Calculated properties

We ran DFT-r2SCAN on hexagonal Sr₂Pd₁₂Si₇ (strontium palladium silicide) (space group #174) and found that its average Sr Bader charge is 1.36 e, its average Pd Bader charge is -0.53 e and its average Si Bader charge is 0.51 e.
When triclinic RbPuGeSe₄ (space group #2) is calculated with r2SCAN+rVV10, the average Rb Bader charge is 0.83 e, the average Pu Bader charge is 1.77 e, the average Ge Bader charge is 1.01 e and the average Se Bader charge is -0.90 e.
When AgRuO4F (space group C2/m) is calculated with DFT-r2SCAN, the average Ag Bader charge is 1.07 e, the average Ru Bader charge is 2.36 e, the average O Bader charge is -0.68 e and the average F Bader charge is -0.69 e.
We ran DFT-r2SCAN on orthorhombic Ti₂Bi₃Sb (titanium bismuth antimonide) (space group #42) and found that its average Ti Bader charge is 1.04 e, its average Bi Bader charge is -0.46 e and its average Sb Bader charge is -0.71 e.
We ran DFT-r2SCAN on Mg8Ni2Ir (space group C2/m) and found that its average Mg Bader charge is 1.45 e, its average Ni Bader charge is -3.41 e and its average Ir Bader charge is -4.79 e.
When trigonal SrAg₂Se₂ (strontium silver selenide) (space group #164) is calculated with r2SCAN+rVV10, the average Ag Bader charge is 0.28 e, the average Sr Bader charge is 1.49 e and the average Se Bader charge is -1.02 e.
We ran r2SCAN+U+rVV10 on monoclinic GaVI₄ (gallium vanadium iodide) (space group #10) and found that its average Ga Bader charge is 0.74 e, its average V Bader charge is 1.24 e and its average I Bader charge is -0.49 e.
When trigonal Cs₂Y₂Te₃Se (space group #156) is calculated with r2SCAN+rVV10, the average Cs Bader charge is 0.75 e, the average Y Bader charge is 1.91 e, the average Te Bader charge is -1.31 e and the average Se Bader charge is -1.40 e.